DFT results

* rhombohedral Ta$_{3}$Ti$_{2}$C$_{5}$ (No. 166): DFT (r2SCAN) lattice constant a 3.123 Å, lattice constant c 38.18 Å
* SrMg3SiN4 (Cm): DFT (r2SCAN) density 3.598 g/cm³, mean distance to the nearest neighbour 1.978 Å, lattice constant a 11.60 Å, lattice constant b 3.296 Å, lattice constant c 8.276 Å, β of the conventional cell 134.5 °
* monoclinic MnS$_{6}$F$_{2}$ (No. 12): r2SCAN+rVV10 highest phonon frequency 495 cm-1
* BaB2HfO6 (R-3c): DFT (r2SCAN) formation energy -3.2 eV per atom
* Cu4Sn7S16 (R3m): DFT (r2SCAN) calculated band gap 0.1 eV; vs expt.: Cu4Sn7S16 (trigonal, R-3m): band gap = 0.8 eV
* tetragonal TiCuAu (No. 107): DFT (r2SCAN) electrons per atom (filled shells, Ti 3d) 3.0, band centre from the Fermi level (filled shells, Ti 3d) -2.19 eV, electrons per atom (filled shells, Cu 3d) 9.7, band centre from the Fermi level (filled shells, Cu 3d) -3.40 eV, electrons per atom (filled shells, Au 5d) 9.6, band centre from the Fermi level (filled shells, Au 5d) -5.69 eV
* a-La$_{2}$O$_{3}$-Al$_{2}$O$_{3}$-HfO$_{2}$ (molar ratio 38.8:33.6:27.6): r2SCAN+rVV10 (remark: a learned potential made the glass) harmonic heat capacity (100 K) 0.167 J/(g K), harmonic heat capacity (150 K) 0.245 J/(g K), harmonic heat capacity (200 K) 0.305 J/(g K), harmonic heat capacity (250 K) 0.350 J/(g K), harmonic heat capacity (300 K) 0.383 J/(g K), harmonic heat capacity (400 K) 0.427 J/(g K)
* NaTaOCl$_{4}$, atomically thin sheet: DFT-LDA electron affinity 5.3 eV
* orthorhombic KAs (No. 19): r2SCAN+SOC valence spin splitting 3 meV, valence spin splitting coefficient α 0.20 eV Å, conduction spin splitting 0.00 meV, conduction spin splitting coefficient α 0.10 eV Å
* monoclinic BaAgAuSiTe$_{4}$ (No. 5): r2SCAN+rVV10 shifted to the HSE06 gap calculated onset above band gap 0.00 eV, onset of direct absorption at 10 per μm 2.21 eV, direct absorption at 589 nm 7.1 per μm, efficiency of an ideal solar cell 0.5 μm thick by direct absorption 9.0 %
* tetragonal LaRu$_{2}$Ga$_{2}$ (No. 139): DFT (r2SCAN) absorption of a small sphere in water (400 to 700 nm) 16 μm²/μm³, absorption of a small sphere in water (700 to 1350 nm) 5.9 μm²/μm³
* Y4Rh3In (P4/mmm): DFT (r2SCAN) unscreened plasma energy of free electrons 5.16 eV, least unscreened plasma energy over polarisations 5.05 eV, lowest plasmon 11.35 eV, plasmonic quality −ε1/ε2 at 633 nm 0.18, sunlight absorbed by an opaque piece 42 %, daylight through a 10 nm film 44 %
* orthorhombic YAgTe$_{2}$ (No. 38): r2SCAN+rVV10 unscreened plasma energy of free electrons 2.72 eV, least unscreened plasma energy over polarisations 0.43 eV, lowest plasmon 0.92 eV, interband onset 1.12 eV, width of clear window above plasmon 0.20 eV, sunlight absorbed by an opaque piece 64 %
* orthorhombic Sr(HF$_{2}$)$_{2}$ (No. 70): hybrid DFT (HSE06) calculated band gap 9.8 eV
* monoclinic SrPaCl$_{6}$ (No. 12): r2SCAN+rVV10 magnetisation 0.046 T
* monoclinic BiInSb$_{2}$Te$_{6}$ (No. 5), C2 site ordering, fraction of unlike pairs = 58%: DFT-LDA calculated band gap 0.0 eV
* hexagonal LaRhSn (No. 189): DFT (r2SCAN) resistivity at 300 K (a) 130 μΩ cm, resistivity at 300 K (c) 93 μΩ cm
* CuAg2Zn8 (C2/m): DFT (r2SCAN) width of hyperbolic range 0.00 eV, mean interband ε2 from 800 to 2500 nm 41
* monoclinic alumina (No. 12): DFT (r2SCAN) highest polar longitudinal frequency 970 cm-1
* tetragonal CsAgBr$_{2}$Cl (No. 139): DFT (r2SCAN) lattice constant a 7.585 Å, lattice constant c 11.00 Å
* MnReIr8 (P4/m), spins parallel: DFT (PBEsol) lattice constant a 6.026 Å, lattice constant c 3.816 Å, density 21.32 g/cm³, mean distance to the nearest neighbour 2.674 Å
* monoclinic CaAc$_{2}$PtO$_{6}$ (No. 14): DFT (r2SCAN) energy above hull 0.0 meV/atom, cohesive energy 5.96 eV/atom, density 9.06 g/cm³, formation energy with spin-orbit coupling -2.782 eV/atom
* CaWO4 (I41/a), W 4f7/2 core level: hybrid DFT (HSE06) binding energy from the valence band top 32.07 eV
* MgHgSe2 (I-42d), +1% uniaxial strain along [001]: hybrid DFT (HSE06) mean transverse strain -0.414 %